Cs2PdI2Br4 (space group I4/mmm, No. 139), at 300 K; r²SCAN+rVV10; heat-carrier mean free path (median): 4.6 nm; median heat-carrier speed: 1.4 km/s; τ_median of heat-conducting phonons: 3.4 ps
cobalt chromium selenide (CoCrSe2) (space group Pmm2, No. 25), at 300 K; r²SCAN+rVV10; heat-carrier mean free path (median): 67 nm; median heat-carrier speed: 2.1 km/s; τ_median of heat-conducting phonons: 29 ps
zinc tungsten nitride (ZnWN2) (space group P6_3/mmc, No. 194), at 300 K; r2SCAN; heat-carrier mean free path (median): 20 nm; median heat-carrier speed: 2.8 km/s; τ_median of heat-conducting phonons: 6.2 ps
Pb2OClF (space group Cmme, No. 67), at 300 K; r2SCAN; heat-carrier mean free path (median): 8.0 nm; median heat-carrier speed: 1.5 km/s; τ_median of heat-conducting phonons: 6.2 ps
magnesium cobalt vanadium oxide (MgCo2V2O8) (space group C2/m, No. 12), at 600 K; r²SCAN+U; heat-carrier mean free path (median): 14 nm; median heat-carrier speed: 3.6 km/s; τ_median of heat-conducting phonons: 3.7 ps
KV(SO4)2 (space group R-3, No. 148), at 300 K; r²SCAN+U; heat-carrier mean free path (median): 5.7 nm; median heat-carrier speed: 2.7 km/s; τ_median of heat-conducting phonons: 2.3 ps
TiRh3 (space group Pm-3m), at 600 K; r2SCAN; heat-carrier mean free path (median): 9.9 nm; median heat-carrier speed: 2.3 km/s; τ_median of heat-conducting phonons: 5.0 ps
lithium hexathiohypodiphosphate (Li4P2S6) (space group P-3m1, No. 164), at 300 K; r2SCAN; heat-carrier mean free path (median): 11 nm; median heat-carrier speed: 3.5 km/s; τ_median of heat-conducting phonons: 2.9 ps
B4TeO8 (space group C2/c, No. 15), at 600 K; r2SCAN; heat-carrier mean free path (median): 6.2 nm; median heat-carrier speed: 3.4 km/s; τ_median of heat-conducting phonons: 2.4 ps
GaSbO3 (space group R-3, No. 148), at 300 K; r²SCAN+rVV10; heat-carrier mean free path (median): 190 nm; median heat-carrier speed: 3.2 km/s; τ_median of heat-conducting phonons: 54 ps
trigonal elemental selenium (space group P3_121, No. 152), at 300 K; r²SCAN+rVV10; heat-carrier mean free path (median): 12 nm; median heat-carrier speed: 1.8 km/s; τ_median of heat-conducting phonons: 6.3 ps
CuNi9O10 (space group P-1), at 600 K; r²SCAN+U; heat-carrier mean free path (median): 17 nm; median heat-carrier speed: 3.5 km/s; τ_median of heat-conducting phonons: 4.1 ps